1. tetragonal Sn2Y2Sr (P4/mbm): DFT (r2SCAN) magnetic moment 0.00 μB per formula unit
2. tetragonal Al4Ir3Mn4 (I4mm): DFT (r2SCAN) (remark: the magnetic order is undecided) magnetic moment 0.00 μB per formula unit
3. Sc2IrO5 (Cmcm): DFT (r2SCAN) (remark: the magnetic order is undecided) magnetic moment 0.51 μB per formula unit
4. trigonal CoYKCl6 (P312): hybrid DFT (HSE06) (remark: another spin order may be lower) magnetic moment per formula unit 3.00 μB
5. orthorhombic NiCoTbSi6 (Cmcm): DFT (r2SCAN) (remark: 4f moments left out) magnetic moment 0.00 μB per formula unit
6. orthorhombic AlCr (Pnma): PBEsol+SOC net magnetic moment per formula unit 0.00 μB
7. hexagonal Fe6MnGe6 (P6/mmm): DFT (r2SCAN) net moment 17.10 μB per formula unit
8. Rh2Ni (Pmmn): DFT (r2SCAN) (remark: another spin order may be lower) magnetic moment 1.56 μB/formula unit
9. cubic NiLiSb (F-43m): DFT (r2SCAN) magnetic moment 0.00 μB/formula unit
10. tetragonal Be7HgTe8 (P-42m): DFT (r2SCAN) total spin moment per formula unit 0.00 μB
11. A15 Nb3Ge: DFT (r2SCAN) (remark: the magnetic order is undecided) net magnetic moment per formula unit 0.51 μB
12. tetragonal AlIn2Ti5 (I4/mmm): DFT (r2SCAN) magnetic moment per formula unit 0.00 μB
13. Hf4BeB7 (P-6m2): DFT (r2SCAN) total magnetic moment 0.00 μB/formula unit
14. wurtzite BeS: r2SCAN+rVV10 total magnetic moment 0.00 μB per formula unit
15. triclinic Hf15BiO32 (P1): DFT (r2SCAN) magnetic moment 0.00 μB/formula unit
16. monoclinic GdRbSeS (P2/m): LC-ωPBE (remark: another spin order may be lower) total magnetic moment per formula unit 7.0 μB
17. monoclinic V2ZnO6 (C2/m): HSEsol magnetic moment 0.00 μB/formula unit
18. PbBi6O4(PO4)4 (P-1): r2SCAN+rVV10 net moment 0.00 μB/formula unit
19. tetragonal Au2PrSi2 (I4/mmm): DFT (r2SCAN) (remark: 4f moments left out) magnetic moment 0.00 μB/formula unit
20. Li2BaGe2N4 (P4/m): r2SCANh net magnetic moment 0.00 μB/formula unit
21. tetragonal Al10Ga4Ca2Sr10O32Te (I-4): DFT (r2SCAN) net moment 0.00 μB/formula unit
22. triclinic PaCr2BaO8 (P-1): r2SCAN+U net moment 3.0 μB/formula unit
23. full-Heusler SnTiFe2: DFT (r2SCAN) net magnetic moment per formula unit 0.00 μB
24. tetragonal Pt2FeCo (P4/mmm): DFT (r2SCAN) (remark: not the ground state) magnetic moment 0.00 μB per formula unit